DFT results

Ca2Ge3O8 (C2/m, No. 12) (T = 300 K) was studied in r²SCAN, where its κL equals 7.6 W/(m·K), its lattice thermal conductivity without isotope scattering equals 7.7 W/(m·K), its lattice contribution to the thermal conductivity with 100 nm grains equals 4.8 W/(m·K), its thermal diffusivity due to phonons equals 2.9 mm²/s, its isochoric heat capacity Cv equals 2.60 MJ/(m³ K) and its heat-capacity-weighted anharmonic phonon linewidth as a percentage of frequency equals 2.5.

Within r²SCAN, calcium ferrite-type magnesium aluminate (Pnma, No. 62) (T = 300 K) is found to have a lattice thermal conductivity along the a axis of 6.1 W/(m·K), a κL along b of 16 W/(m·K) and a LTC along the c-axis of 6.5 W/(m·K). When MgAl2O4 (spinel, Fd-3m) is measured, the thermal conductivity is 0.15 W/(cm K) (single crystal, 298 K) and the thermal conductivity is 15.1 W/(m K) (ceramic).

La6WO12 (R-3) (at 600 K) was studied in r²SCAN, where its lattice thermal conductivity along the a axis equals 1.9 W/(m·K), its κL along b equals 1.9 W/(m·K) and its LTC along the c-axis equals 2.2 W/(m·K).

Within r2SCAN+rVV10, BiGa2AlSe6 (C2/c, No. 15) (T = 300 K) is found to have a lattice thermal conductivity along the a axis of 0.67 W/(m·K), a κL along b of 0.92 W/(m·K) and a LTC along the c-axis of 1.4 W/(m·K).